Calculated properties

When FePO4 (Pnma) is measured, the density is 3.75 g/cm³ (η, crystal structure).
Q: What does r2SCAN+U give for olivine FePO4 (Pnma)?
A: The density ρ is 3.64 g cm⁻³.

Q: What does r2SCAN+rVV10 give for calcium bromide chloride (Pmn2_1)?
A: The density ρ is 2.90 g cm⁻³, the energy above the lowest-energy combination of other phases is 12 meV/atom and the cohesive energy E_c is 4.21 eV per atom.

Q: What does r2SCAN+rVV10 give for a (001)-oriented surface of CdTlAsS3 (Cmce)?
A: The surface semilocal ionization energy is 4.77 eV and the E_vac − E_CBM (semilocal DFT) is 2.87 eV.

Task: estimate the PBEsol result for B1 lithium chloride (+1.5% biaxial strain in the (110) plane).
Answer: E_strained − E_unstrained 1.437 meV/atom and half-trace of the in-plane stress tensor (compression negative) 1.087 GPa